Compound	Space group	System	Functional	Remark	Result
tetragonal calcium silver scandium fluoride (CaAgScF$_6$)	No. 102	n-type conduction	HSE06 + SOC	-	900 K Seebeck coefficient when doped to 1e+18 carriers per cubic centimeter -584 μV/K; 900 K Seebeck coefficient when doped to 1e+19 carriers per cubic centimeter -387 μV/K; 900 K Seebeck coefficient when doped to 1e+20 carriers per cubic centimeter -198 μV/K; 900 K Seebeck coefficient when doped to 1e+21 carriers per cubic centimeter -57 μV/K
cristobalite-type phosphoryl nitride	No. 24	hole transport	HSE06 + SOC	-	900 K Seebeck coefficient when doped to 1e+18 carriers per cubic centimeter 745 μV/K; 900 K Seebeck coefficient when doped to 1e+19 carriers per cubic centimeter 547 μV/K; 900 K Seebeck coefficient when doped to 1e+20 carriers per cubic centimeter 351 μV/K; 900 K Seebeck coefficient when doped to 1e+21 carriers per cubic centimeter 172 μV/K
CsHoS2	R-3m	holes	r2SCAN + SOC	-	900 K Seebeck coefficient when doped to 1e+18 carriers per cubic centimeter 746 μV/K; 900 K Seebeck coefficient when doped to 1e+19 carriers per cubic centimeter 548 μV/K; 900 K Seebeck coefficient when doped to 1e+20 carriers per cubic centimeter 354 μV/K; 900 K Seebeck coefficient when doped to 1e+21 carriers per cubic centimeter 187 μV/K
Ta2NiS5	Cmcm	electrons	r2SCAN + SOC	The undoped crystal's own electrons and holes change the coefficient by 10 μV/K or more up to 10²⁰ per cm³ at 300 K, up to 10²⁰ at 600 K and up to 10²¹ at 900 K, and the second set's often at heavier doping and lower temperature too. Those values hang on the gap, and on giving electrons and holes the same relaxation time. r2SCAN usually makes a gap too narrow. HSE06 gives these bands a gap of 0.46 eV	900 K Seebeck coefficient when doped to 1e+18 carriers per cubic centimeter -31 μV/K; 900 K Seebeck coefficient when doped to 1e+19 carriers per cubic centimeter -32 μV/K; 900 K Seebeck coefficient when doped to 1e+20 carriers per cubic centimeter -47 μV/K; 900 K Seebeck coefficient when doped to 1e+21 carriers per cubic centimeter -98 μV/K
hexagonal elpasolite Cs$_2$NaAlF$_6$	No. 166	n-type conduction	HSE06 + SOC	-	900 K Seebeck coefficient when doped to 1e+18 carriers per cubic centimeter -538 μV/K; 900 K Seebeck coefficient when doped to 1e+19 carriers per cubic centimeter -341 μV/K; 900 K Seebeck coefficient when doped to 1e+20 carriers per cubic centimeter -158 μV/K
monoclinic Li$_2$In$_2$GeS$_6$	No. 9	hole transport	HSE06 + SOC	-	900 K Seebeck coefficient when doped to 1e+18 carriers per cubic centimeter 752 μV/K; 900 K Seebeck coefficient when doped to 1e+19 carriers per cubic centimeter 554 μV/K; 900 K Seebeck coefficient when doped to 1e+20 carriers per cubic centimeter 358 μV/K; 900 K Seebeck coefficient when doped to 1e+21 carriers per cubic centimeter 177 μV/K
monoclinic Al$_4$SiO$_8$	No. 12	hole transport	r2SCAN + SOC	The holes are so heavy that they may hop rather than move in bands, which the calculation assumes	900 K Seebeck coefficient when doped to 1e+18 carriers per cubic centimeter 806 μV/K; 900 K Seebeck coefficient when doped to 1e+19 carriers per cubic centimeter 607 μV/K; 900 K Seebeck coefficient when doped to 1e+20 carriers per cubic centimeter 409 μV/K; 900 K Seebeck coefficient when doped to 1e+21 carriers per cubic centimeter 211 μV/K
rhombohedral MgSb$_2$Te$_4$	No. 166	n-type conduction	HSE06 + SOC	-	900 K Seebeck coefficient when doped to 1e+18 carriers per cubic centimeter -275 μV/K; 900 K Seebeck coefficient when doped to 1e+19 carriers per cubic centimeter -395 μV/K; 900 K Seebeck coefficient when doped to 1e+20 carriers per cubic centimeter -258 μV/K; 900 K Seebeck coefficient when doped to 1e+21 carriers per cubic centimeter -123 μV/K
trigonal strontium calcium arsenide (SrCa$_2$As$_2$)	No. 164	n-type conduction	HSE06 + SOC	-	900 K Seebeck coefficient when doped to 1e+18 carriers per cubic centimeter -701 μV/K; 900 K Seebeck coefficient when doped to 1e+19 carriers per cubic centimeter -503 μV/K; 900 K Seebeck coefficient when doped to 1e+20 carriers per cubic centimeter -308 μV/K; 900 K Seebeck coefficient when doped to 1e+21 carriers per cubic centimeter -134 μV/K
Cu6TaVS8	P-4m2	holes	HSE06 + SOC	-	900 K Seebeck coefficient when doped to 1e+18 carriers per cubic centimeter 736 μV/K; 900 K Seebeck coefficient when doped to 1e+19 carriers per cubic centimeter 538 μV/K; 900 K Seebeck coefficient when doped to 1e+20 carriers per cubic centimeter 340 μV/K; 900 K Seebeck coefficient when doped to 1e+21 carriers per cubic centimeter 151 μV/K
orthorhombic ZnAlON	No. 29	hole transport	r2SCAN + SOC	-	900 K Seebeck coefficient when doped to 1e+18 carriers per cubic centimeter 772 μV/K; 900 K Seebeck coefficient when doped to 1e+19 carriers per cubic centimeter 574 μV/K; 900 K Seebeck coefficient when doped to 1e+20 carriers per cubic centimeter 378 μV/K; 900 K Seebeck coefficient when doped to 1e+21 carriers per cubic centimeter 194 μV/K
beta-SnSe	Cmcm	electrons	r2SCAN + SOC	The undoped crystal's own electrons and holes change the coefficient by 10 μV/K or more up to 10¹⁹ per cm³ at 600 K and up to 10¹⁹ at 900 K, and the second set's often at heavier doping and lower temperature too. Those values, of which some even have their sign reversed, hang on the gap, and on giving electrons and holes the same relaxation time. r2SCAN usually makes a gap too narrow. HSE06 gives these bands a gap of 0.45 eV	900 K Seebeck coefficient when doped to 1e+18 carriers per cubic centimeter 10 μV/K; 900 K Seebeck coefficient when doped to 1e+19 carriers per cubic centimeter -171 μV/K; 900 K Seebeck coefficient when doped to 1e+20 carriers per cubic centimeter -169 μV/K
triclinic C$_{12}$H$_{24}$MgO$_2$	No. 2	hole transport	r2SCAN + SOC	The holes are so heavy that they may hop rather than move in bands, which the calculation assumes	900 K Seebeck coefficient when doped to 1e+18 carriers per cubic centimeter 725 μV/K; 900 K Seebeck coefficient when doped to 1e+19 carriers per cubic centimeter 527 μV/K; 900 K Seebeck coefficient when doped to 1e+20 carriers per cubic centimeter 327 μV/K; 900 K Seebeck coefficient when doped to 1e+21 carriers per cubic centimeter 126 μV/K
Dion–Jacobson CsNdTa$_2$O$_7$	No. 123	hole transport	HSE	-	900 K Seebeck coefficient when doped to 1e+18 carriers per cubic centimeter 799 μV/K; 900 K Seebeck coefficient when doped to 1e+19 carriers per cubic centimeter 601 μV/K; 900 K Seebeck coefficient when doped to 1e+20 carriers per cubic centimeter 403 μV/K; 900 K Seebeck coefficient when doped to 1e+21 carriers per cubic centimeter 210 μV/K
HoAl3(BO3)4	R32	electrons	r2SCAN + SOC	-	900 K Seebeck coefficient when doped to 1e+18 carriers per cubic centimeter -782 μV/K; 900 K Seebeck coefficient when doped to 1e+19 carriers per cubic centimeter -583 μV/K; 900 K Seebeck coefficient when doped to 1e+20 carriers per cubic centimeter -384 μV/K; 900 K Seebeck coefficient when doped to 1e+21 carriers per cubic centimeter -182 μV/K
tetragonal strontium calcium bismuth selenide (Sr$_2$Ca$_2$Bi$_2$Se)	No. 139	hole transport	HSE06 + SOC	-	900 K Seebeck coefficient when doped to 1e+19 carriers per cubic centimeter 329 μV/K; 900 K Seebeck coefficient when doped to 1e+20 carriers per cubic centimeter 169 μV/K
monoclinic Ca$_5$(BO$_3$)$_3$F	No. 8	hole transport	HSE06 + SOC	-	900 K Seebeck coefficient when doped to 1e+18 carriers per cubic centimeter 790 μV/K; 900 K Seebeck coefficient when doped to 1e+19 carriers per cubic centimeter 591 μV/K; 900 K Seebeck coefficient when doped to 1e+20 carriers per cubic centimeter 392 μV/K; 900 K Seebeck coefficient when doped to 1e+21 carriers per cubic centimeter 192 μV/K
half-Heusler HoNiSb	-	n-type conduction	HSE	-	900 K Seebeck coefficient when doped to 1e+18 carriers per cubic centimeter 37 μV/K; 900 K Seebeck coefficient when doped to 1e+19 carriers per cubic centimeter -117 μV/K; 900 K Seebeck coefficient when doped to 1e+20 carriers per cubic centimeter -294 μV/K; 900 K Seebeck coefficient when doped to 1e+21 carriers per cubic centimeter -124 μV/K
monoclinic CoGeS	No. 14	hole transport	r2SCAN + SOC	The undoped crystal's own electrons and holes change the coefficient by 10 μV/K or more up to 10¹⁸ per cm³ at 300 K, up to 10²⁰ at 600 K and up to 10²⁰ at 900 K, and the second set's often at heavier doping and lower temperature too. Those values hang on the gap, and on giving electrons and holes the same relaxation time. r2SCAN usually makes a gap too narrow. HSE06 gives these bands a gap of 0.39 eV	900 K Seebeck coefficient when doped to 1e+18 carriers per cubic centimeter 100 μV/K; 900 K Seebeck coefficient when doped to 1e+19 carriers per cubic centimeter 106 μV/K; 900 K Seebeck coefficient when doped to 1e+20 carriers per cubic centimeter 150 μV/K; 900 K Seebeck coefficient when doped to 1e+21 carriers per cubic centimeter 132 μV/K
rhombohedral bismuth aluminum fluoride (BiAlF$_6$)	No. 148	n-type conduction	r2SCAN + SOC	The electrons are so heavy that they may hop rather than move in bands, which the calculation assumes	900 K Seebeck coefficient when doped to 1e+18 carriers per cubic centimeter -832 μV/K; 900 K Seebeck coefficient when doped to 1e+19 carriers per cubic centimeter -633 μV/K; 900 K Seebeck coefficient when doped to 1e+20 carriers per cubic centimeter -434 μV/K; 900 K Seebeck coefficient when doped to 1e+21 carriers per cubic centimeter -232 μV/K
rhombohedral magnesium orthovanadate	No. 166	hole transport	r2SCAN + SOC	-	900 K Seebeck coefficient when doped to 1e+18 carriers per cubic centimeter 854 μV/K; 900 K Seebeck coefficient when doped to 1e+19 carriers per cubic centimeter 656 μV/K; 900 K Seebeck coefficient when doped to 1e+20 carriers per cubic centimeter 458 μV/K; 900 K Seebeck coefficient when doped to 1e+21 carriers per cubic centimeter 259 μV/K
rhombohedral RbTl(SO$_4$)$_2$	No. 155	n-type conduction	r2SCAN + SOC	-	900 K Seebeck coefficient when doped to 1e+18 carriers per cubic centimeter -701 μV/K; 900 K Seebeck coefficient when doped to 1e+19 carriers per cubic centimeter -503 μV/K; 900 K Seebeck coefficient when doped to 1e+20 carriers per cubic centimeter -305 μV/K; 900 K Seebeck coefficient when doped to 1e+21 carriers per cubic centimeter -112 μV/K
orthorhombic barium hafnium fluoride (Ba$_3$HfF$_{10}$)	No. 63	n-type conduction	r2SCAN + SOC	The electrons are so heavy that they may hop rather than move in bands, which the calculation assumes	900 K Seebeck coefficient when doped to 1e+18 carriers per cubic centimeter -755 μV/K; 900 K Seebeck coefficient when doped to 1e+19 carriers per cubic centimeter -556 μV/K; 900 K Seebeck coefficient when doped to 1e+20 carriers per cubic centimeter -357 μV/K; 900 K Seebeck coefficient when doped to 1e+21 carriers per cubic centimeter -152 μV/K
SmCuSn	P63mc	holes	r2SCAN + SOC	The undoped crystal's own electrons and holes change the coefficient by 10 μV/K or more up to 10²⁰ per cm³ at 300 K, up to 10²⁰ at 600 K and up to 10²¹ at 900 K, and the second set's often at heavier doping and lower temperature too. Those values, of which some even have their sign reversed, hang on the overlap, and on giving electrons and holes the same relaxation time. r2SCAN can close a real gap. In the DFT code and without spin-orbit coupling, HSE06 gives these bands no gap	900 K Seebeck coefficient when doped to 1e+18 carriers per cubic centimeter -33 μV/K; 900 K Seebeck coefficient when doped to 1e+19 carriers per cubic centimeter -32 μV/K; 900 K Seebeck coefficient when doped to 1e+20 carriers per cubic centimeter -29 μV/K; 900 K Seebeck coefficient when doped to 1e+21 carriers per cubic centimeter 21 μV/K